{"compound": "FeBr3", "space_group": "R-3", "method": "PBE", "crystal density [g cm⁻³]": 3.78, "energy relative to the most stable decomposition products [meV/atom]": 34, "E_coh [eV per atom]": 2.71, "experiment": "density = 4.5 g/cm³ (hexagonal), cohesive energy = 2.64 eV per atom (heats of formation)"}
{"compound": "CrMnMg2Te4", "space_group": "#5", "method": "r2SCAN+rVV10", "heat of formation [eV per atom]": -0.6}
{"compound": "Ba2SbCl", "space_group": "#166", "method": "HSEsol", "calculated min. direct gap [eV]": 1.49, "crystal density [g cm⁻³]": 4.63, "energy relative to the most stable decomposition products [meV/atom]": 75}
{"compound": "Ga3Fe5Co4O16", "space_group": "#6", "method": "r2SCAN+U", "atomic volume [Å³/atom]": 11}
{"compound": "CdSb2O6", "space_group": "#162", "method": "r²SCAN", "net magnetization [Bohr magnetons per atom]": 0.0}
{"compound": "1T-LiTiS2", "space_group": "P-3m1", "method": "PBEsol", "basal-plane resistivity scaling figure of merit (ρ0λ) [10⁻¹⁶ Ω m²]": 10.45, "product of resistivity and electron mean free path along the c direction [10⁻¹⁶ Ω m²]": 48.94}
{"compound": "MoPoO7Te", "space_group": "#156", "method": "r2SCAN+D4", "crystal density [g cm⁻³]": 5.86}
{"compound": "V4CdHgO12", "space_group": "#2", "method": "r²SCAN", "electron density-of-states effective mass [m_0]": 7.03, "electron effective mass in the lightest direction [m_0]": 3.17, "largest principal value of the conduction-band effective mass tensor [m_0]": 8.87, "interband spacing to the next-higher band at the electron band edge [eV]": 0.22, "hole density-of-states effective mass [m_0]": 1.66, "smallest principal effective mass of holes [m_0]": 0.81}
{"compound": "In2AlSb3", "space_group": "P3m1", "method": "vdW-DF2", "calculated VBM–CBM gap [eV]": 0.0}
{"compound": "BaLaIn2", "space_group": "Imm2", "method": "r²SCAN", "net magnetization [Bohr magnetons per atom]": 0.0}
{"compound": "K2HgRuCl6", "space_group": "Fm-3m", "method": "HSE06", "calculated VBM–CBM gap [eV]": 0.0}
{"compound": "cubic BAs", "space_group": "#216", "system": "+2.4% equibiaxial strain in (001)", "method": "PBEsol", "crystal density [g cm⁻³]": 5.035, "average nearest-neighbor distance ⟨dNN⟩ [Å]": 2.095, "shortest bond length from B to its first coordination sphere [Å]": 2.095, "longest center-to-vertex distance in the B coordination polyhedron [Å]": 2.095, "out-of-plane strain ε⊥ for the (001) orientation [%]": -1.271, "experiment": "unstrained BAs (F-43m): density = 5.22 g/cm³"}